DFT results

We ran r²SCAN on tetragonal Mn4 Pd1 V5 (P4/mmm) (remark: may be wrong, to judge by measurements) and found that its Curie temperature is 2480 K, its magnetic ordering temperature in the mean-field approximation is 3610 K, its Curie–Weiss temperature is -6070 K and its spin-wave bandwidth is 922 meV.
When monoclinic Cr2 F8 Mn1 Zn1 (C2/m) is calculated with r2SCAN+U, the Curie temperature is 20 K, the magnetic ordering temperature in the mean-field approximation is 34 K, the Curie–Weiss temperature is -13 K, the spin-wave bandwidth is 6.6 meV, the spin-wave stiffness is 23 meV Å² and the micromagnetic exchange constant is 0.18 pJ/m.
We ran r²SCAN on Pd4Cu (I4/mmm) and found that its Curie temperature is 205 K, its magnetic ordering temperature in the mean-field approximation is 284 K, its Curie–Weiss temperature is 284 K and its spin-wave bandwidth is 376 meV.
When trigonal Cr1 Cs1 O8 S2 (P$\bar{3}$) is calculated with r2SCAN+U, the Curie temperature is 3.1 K, the magnetic ordering temperature in the mean-field approximation is 6.4 K, the Curie–Weiss temperature is 6.4 K and the spin-wave bandwidth is 1.6 meV.
When Ba2CaNbO6 (Fm-3m) is calculated with r²SCAN, the Curie temperature is 121 K, the magnetic ordering temperature in the mean-field approximation is 169 K, the Curie–Weiss temperature is 169 K and the spin-wave bandwidth is 807 meV.
We ran r2SCAN+U on β-Mn2V2O7 (C2/m) and found that its Curie temperature is 43 K, its magnetic ordering temperature in the mean-field approximation is 80 K, its Curie–Weiss temperature is 80 K, its spin-wave bandwidth is 15 meV, its spin-wave stiffness is 13 meV Å² and its micromagnetic exchange constant is 0.36 pJ/m.
When rhombohedral Ni1 O8 S2 Sr1 (R$\bar{3}$) is calculated with r2SCAN+U, the Curie temperature is 0.48 K, the magnetic ordering temperature in the mean-field approximation is 0.99 K, the Curie–Weiss temperature is 0.99 K and the spin-wave bandwidth is 0.39 meV.
When monoclinic Br7 Se1 V3 (Cm) is calculated with r2SCAN+U+rVV10, the Curie temperature is 33 K, the magnetic ordering temperature in the mean-field approximation is 82 K, the Curie–Weiss temperature is 82 K, the spin-wave bandwidth is 39 meV, the spin-wave stiffness is 29 meV Å² and the micromagnetic exchange constant is 0.24 pJ/m.